formula	theory	remark	result
non-crystalline Si0.66Ca0.21Y0.13O1.07N0.44	r2SCAN+rVV10	a learned potential made the glass	vibrational specific heat (harmonic, T = 500 K) 0.829 J/g·K; vibrational specific heat (harmonic, T = 600 K) 0.875 J/g·K
amorphous As23Se77	r2SCAN+rVV10	a learned potential made the glass	vibrational specific heat (harmonic, T = 100 K) 0.228 J/g·K; vibrational specific heat (harmonic, T = 150 K) 0.268 J/g·K; vibrational specific heat (harmonic, T = 200 K) 0.288 J/g·K; vibrational specific heat (harmonic, T = 250 K) 0.298 J/g·K; vibrational specific heat (harmonic, T = 300 K) 0.304 J/g·K; vibrational specific heat (harmonic, T = 400 K) 0.311 J/g·K
amorphous Si66Al34 oxynitride with 40% N	r2SCAN+rVV10	a learned potential made the glass	vibrational specific heat (harmonic, T = 500 K) 0.978 J/g·K; vibrational specific heat (harmonic, T = 600 K) 1.04 J/g·K
non-crystalline Si0.65B0.35O0.48N0.9	r2SCAN+rVV10	a learned potential made the glass	vibrational specific heat (harmonic, T = 100 K) 0.199 J/g·K; vibrational specific heat (harmonic, T = 150 K) 0.354 J/g·K; vibrational specific heat (harmonic, T = 200 K) 0.498 J/g·K; vibrational specific heat (harmonic, T = 250 K) 0.627 J/g·K; vibrational specific heat (harmonic, T = 300 K) 0.739 J/g·K; vibrational specific heat (harmonic, T = 400 K) 0.915 J/g·K
non-crystalline Hf0.87Si0.13O1.19N0.54	r2SCAN+rVV10	a learned potential made the glass	vibrational specific heat (harmonic, T = 500 K) 0.322 J/g·K; vibrational specific heat (harmonic, T = 600 K) 0.334 J/g·K
amorphous Ge34Se46Te20	r2SCAN+rVV10	a learned potential made the glass	vibrational specific heat (harmonic, T = 500 K) 0.283 J/g·K; vibrational specific heat (harmonic, T = 600 K) 0.284 J/g·K
non-crystalline SiO2-TiO2-La2O3-SrO (molar ratio 54.3:27.2:8.7:9.8)	r2SCAN+rVV10	a learned potential made the glass	vibrational specific heat (harmonic, T = 500 K) 0.693 J/g·K; vibrational specific heat (harmonic, T = 600 K) 0.727 J/g·K